Calculated properties

| Compound | Symmetry | System | measured | Functional | Remark | Result |
|---|---|---|---|---|---|---|
| Ca9Sn3N2 | No. 164 | - | - | r²SCAN | - | average frequency weighted by the Ca partial VDOS 169 cm⁻¹; average frequency weighted by the Sn partial VDOS 86 cm⁻¹; average frequency weighted by the N partial VDOS 385 cm⁻¹ |
| La2SnO5 | Pnma | - | - | r²SCAN | - | V/N 16.4 A^3/atom |
| Fe3Se4 | C2/m | (20-1) surface, ending in Se over Se and Fe | - | r²SCAN | - | surface energy per unit area 0.05 J m-2 |
| NiCu | No. 141 | - | - | r²SCAN | - | real permittivity ε′ at 633 nm -12; Im(ε) at 633 nm 18 |
| TiSi on ZnTe(110) | - | - | - | r2SCAN with HSE06 band edges | this method failed a lab check: a barrier's change between two contacts on one III–V crystal; this method failed a lab check: a barrier's change between two nitrides or other such compounds on Si or Ge | electron injection barrier 1.02 eV; hole injection barrier 0.934 eV |
| Ti2N | No. 164 | - | - | r²SCAN | - | shortest Ti–N distance 2.09 Å |
| melt-quenched amorphous Se0.9Sb0.05Te0.05 | - | - | - | r2SCAN with HSE06's shift | a learned potential made the glass | optical constant n at 1550 nm 2.922 |
| Ti2Nb2Te | P4/nmm | - | - | r2SCAN+rVV10 | - | mass per unit volume 6.86 g/cc; formation energy ΔEcp relative to the most competing phases 99 meV atom⁻¹; cohesive energy (E_coh) 5.44 eV per atom; density of states at the Fermi level 0.80 per eV per atom |
| tetragonal Nb5Si3(101) on a trigonal AlPO4(10-10) substrate | - | - | - | r2SCAN+rVV10 with HSE06 band edges | this method failed a lab check: a barrier's change between two metals on one substrate | electron injection barrier 0.514 eV; hole injection barrier 7.33 eV |
| Sc3In3HfSe8 | No. 166 | - | - | PBEsol | - | lowest zone-center optical phonon frequency (negative if imaginary) 36.35 cm⁻¹ |
| C2H2O4 | Pbca | - | - | r2SCAN+rVV10 | - | V/N 9.0 A^3/atom |
| (130)-oriented LiBH4 surface | No. 86 | - | - | r²SCAN | - | surface energy per unit area 0.15 J m-2 |
| BaU2Te5 | No. 140 | - | - | r2SCAN+rVV10 | - | magnitude of ms(U) with SOC 2.02 μB |
| K3LaY2Se6 | No. 12 | - | - | r2SCAN+rVV10 | - | mean Bader charge on potassium atoms 0.80 e; mean Bader charge on lanthanum atoms 1.85 e; mean Bader charge on yttrium atoms 1.98 e; mean Bader charge on selenium atoms -1.37 e |
| MgGa2SiN4 | No. 121 | - | - | HSE06 | - | magnetic moment per atom 0.00 μ_B/atom |
| Sr2NiZn7 | P-4m2 | - | - | r²SCAN | - | V/N 19.4 A^3/atom |
| Y-123 (Ba2YCu3O7) | - | - | Debye temperature = 440 K (specific heat) | HSEsol | - | Debye temp. 459 K |
| KNa2LaBr6 | R3 | - | - | r2SCAN+rVV10 | - | average Bader volume of K 22.0 Å3; average Bader volume of Na 9.6 Å3; average Bader volume of La 22.2 Å3; average Bader volume of Br 44.1 Å3 |
| SrTaF7 | P21/m | Ti on Ta's site, in the growth that favours it most | - | r2SCAN with HSE06 band edges | - | formation energy for EF in the middle of the band gap -0.04 eV |
| TiNb5Rh6 | No. 71 | - | - | r²SCAN | - | V/N 15.6 A^3/atom |
| Na3LiTeO5 | P-1 | - | - | r²SCAN | - | 24 component of the elastic stiffness tensor in Voigt notation 10.2 GPa; 25 component of the elastic stiffness tensor in Voigt notation 0.7 GPa; 26 component of the elastic stiffness tensor in Voigt notation 5.7 GPa; 34 component of the elastic stiffness tensor in Voigt notation -0.8 GPa; 35 component of the elastic stiffness tensor in Voigt notation -32.2 GPa; 36 component of the elastic stiffness tensor in Voigt notation 7.0 GPa |
| Zn2TeSe | R3m | interstitial H | - | r2SCAN+rVV10 with HSE06 band edges | - | photoluminescence linewidth at 300 K for recombination of a conduction-band electron with the defect in charge state 0 0.42 eV |
| NaInS2 | No. 166 | - | band gap = 2.3 eV | HSE06 | - | theoretical smallest direct gap 3.05 eV; theoretical Eg^SOC 2.83 eV; mass per unit volume 4.00 g/cc; formation energy ΔEcp relative to the most competing phases -58 meV atom⁻¹ |
| La3Zn4Ge2 | No. 12 | - | - | r²SCAN | metallic, and in good metals electrons carry most of the heat | K/μ 1.70; longitudinal wave velocity 4.33 km s⁻¹; transverse speed of sound 2.49 km s⁻¹; vm 2.76 km s⁻¹; Debye temp. 288 K; κph,min 0.64 W m⁻¹ K⁻¹ |
| MnSnRuO6 | No. 102 | - | - | r2SCAN with spin–orbit coupling | - | MAE per unit volume 3.24 MJ/m³; spin magnetization 0.12 T |
| Bi4SeS5 | No. 12 | - | - | r2SCAN with spin–orbit coupling | The undoped crystal's own electrons and holes change the coefficient by 10 μV/K or more up to 10¹⁸ per cm³ at 300 K, up to 10²⁰ at 600 K and up to 10²⁰ at 900 K, and the second set's often at heavier doping and lower temperature too. Those values, of which some even have their sign reversed, hang on the gap, and on giving electrons and holes the same relaxation time. r2SCAN usually makes a gap too narrow. HSE06 gives these bands a gap of 0.44 eV | undoped Seebeck coefficient α at 300 K (scattering rate ∝ DOS) -446 μV/K; undoped Seebeck coefficient α at 600 K (scattering rate ∝ DOS) -242 μV/K; undoped Seebeck coefficient α at 900 K (scattering rate ∝ DOS) -174 μV/K |
| β-WP2(021)/orthorhombic ZrGe2(001) stack | - | - | - | r2SCAN+rVV10 | - | work of separation (WoS) 1.61 J m-2; shortest interfacial contact distance 2.28 Å; contact potential across the interface 0.89 eV |
| CaYPd2 | No. 123 | - | - | r²SCAN | - | interband contribution to ε2 at 0.5 eV 24; interband contribution to ε2 at 0.75 eV 15; interband contribution to ε2 at 1 eV 25; interband contribution to ε2 at 1.25 eV 26; interband contribution to ε2 at 1.5 eV 19; interband contribution to ε2 at 2 eV 7.0 |
| Bi2MgO6 | No. 136 | - | - | r²SCAN | - | magnetic moment per atom 0.00 μ_B/atom |
| PuHgInSb | No. 47 | - | - | r2SCAN+rVV10 | - | DOS(EF) (with SOC) 0.67 per eV per atom |
| (01-13)-oriented HfMnAs2 surface | No. 164 | - | - | r²SCAN | - | workfunction 4.31 eV |
| Ni2Cu8Au | C2/m | neutral Au vacancy, Au-rich | - | r²SCAN | - | defect formation energy without geometry optimisation 1.49 eV; ΔM_tot 0.0 μB |